When C4HfSnTi2 in No. 156 is calculated with GGA-PBEsol, the unit cell volume (8 atoms) is 112.8 Å³.

When Al4Cu3La2Mg in No. 115 is calculated with r²SCAN+SOC, the unit cell volume (Z = 1) is 198.8 Å³.

When Ca2S3Sn in No. 71 is calculated with r²SCAN, the volume of the conventional unit cell is 285.6 Å³, the number of formula units Z is 2 and the volume per atom is 23.80 Å³.

When SrNi2As2 in I4/mmm is calculated with RPBE, the unit-cell volume is 193.7 Å³ and the number of atoms in the cell is 10.

When CdHg3S4 in No. 215 is calculated with mBEEF, the volume of the unit cell (8 atoms) is 209.0 Å³.

We ran PET-OMat-S (machine-learned potential) on thiogallate-type Al2CdSe4 and found that its unit cell volume (Z = 2) is 375.6 Å³.

We ran r²SCAN on Be2S4Si in No. 121 and found that its unit cell volume is 239.1 Å³ and its number of formula units Z is 2.

When GeRu2Si in No. 225 is calculated with GGA-PBEsol, the unit cell volume is 207.0 Å³, the number of formula units Z is 4 and the volume per atom is 12.94 Å³.